HSE06 run on SrCaPb2S4 (No. 74) finished: unit cell volume (32 atoms) = 836.5 Å³, volume per atom = 26.14 Å³
vdW-DF2 run on TaN2F4 (P-1) (remark: doubtful: the cell's symmetry or starting geometry may have kept it from a lower structure) finished: unit cell volume = 121.2 Å³, number of formula units Z = 1, volume per atom = 17.32 Å³